First-principles data

Within LDA, Al3PAs2 in I-4m2 (remark: doubtful) is found to have an electron effective mass of 0.34 electron masses.
Mg3HgS4 in P-43m was studied in GLLB-SC, where its electron effective mass equals 0.25 electron masses.
Within PBEsol, LiAgO2 in C2/c is found to have an electron effective mass of 1.06 electron masses.
KAu3TiSe4 in P-43m was studied in r²SCAN+rVV10, where its electron effective mass equals 0.20 electron masses.
NaTlRaO3 in C2/c was studied in r2SCAN, where its electron effective mass equals 0.33 electron masses.
C6H3KN2O4 in Cc was studied in r²SCAN+rVV10, where its electron effective mass equals 2.30 electron masses.
Fr2RbYBr6 in Fm-3m was studied in r²SCAN+rVV10, where its electron effective mass equals 0.38 electron masses.
CISb in Pmmn was studied in HSE06+D3, where its electron effective mass equals 0.75 electron masses.
Within r2SCAN, (NH4)2NaAlF6 in Fm-3m is found to have an electron effective mass of 0.54 electron masses.
Within r²SCAN+rVV10, CsAg5Te3 in P4_2/mnm is found to have an electron effective mass of 0.29 electron masses.
Within r2SCAN, La2CuPtO6 in P21/c is found to have an electron effective mass of 2.60 electron masses.
Within PBEsol, SrCdF4 in Cmc2_1 is found to have an electron effective mass of 0.58 electron masses.
Sr5Ge2Te2 in Cmce was studied in r²SCAN+rVV10, where its electron effective mass equals 0.74 electron masses.
C12H26N2O10 in P-1 was studied in r²SCAN+rVV10, where its electron effective mass equals 6.90 electron masses.
Within r2SCAN, TlHF2 in I4/mcm is found to have an electron effective mass of 0.48 electron masses.
Within r2SCAN, LiNbRhTl in F-43m is found to have an electron effective mass of 0.35 electron masses.
Within rVV10, C6H2Br2N2O in P212121 (at 2 GPa) is found to have an electron effective mass of 3.54 electron masses.
Gd2TeS2 in P-3m1 was studied in r²SCAN+rVV10, where its electron effective mass equals 1.60 electron masses.
Li3InRh2O6 in C2/m was studied in r2SCAN, where its electron effective mass equals 1.60 electron masses.
Within r²SCAN+rVV10, CsRbLi4Sb2 in Pmm2 is found to have an electron effective mass of 0.30 electron masses.
CsIn(HPO4)2 in P-1 was studied in r2SCAN, where its electron effective mass equals 0.52 electron masses.
Within r²SCAN+rVV10, CsRbGeI4 in I4mm is found to have an electron effective mass of 0.19 electron masses.
FrRbCu2Te2 in Cm was studied in PBEsol, where its electron effective mass equals 0.17 electron masses.
alpha-UH2O4 was studied in r2SCAN (remark: doubtful), where its electron effective mass equals 4.18 electron masses.
Ba2BeUS5 in Cmc2_1 was studied in r²SCAN+rVV10, where its electron effective mass equals 10.00 electron masses.
Within r2SCAN, Ca6SnO8 in Fm-3m is found to have an electron effective mass of 0.43 electron masses.
Within r²SCAN+rVV10, C10H8O6Zn in C2/c is found to have an electron effective mass of 4.60 electron masses.
Rb2ZnCo3F12 in P-1 was studied in r²SCAN+U, where its electron effective mass equals 36.00 electron masses.
Within r2SCAN, Cs2TaNbO6 in Imm2 is found to have an electron effective mass of 1.54 electron masses.
Within r2SCAN, Tl2CrNpO8 in Cmmm is found to have an electron effective mass of 25.00 electron masses.
Within r2SCAN, Na2MoOCl5 in I4mm (remark: doubtful) is found to have an electron effective mass of 1.92 electron masses.
Zr3Pd4Sb4 in I-42m was studied in r2SCAN, where its electron effective mass equals 0.84 electron masses.